Compound  System  Theory  b*  Chroma √(a*² + b*²)  Flat-surface solar absorptance [%]  Visible light transmittance of a film 10 nm thick [%]  Hyperbolic bandwidth [eV]  633 nm reflectivity contrast between light polarizations [points]
CsCl-type VTc  wavelength: 633, thickness: 10  GGA-PBEsol  1  2  34  10  0.00  0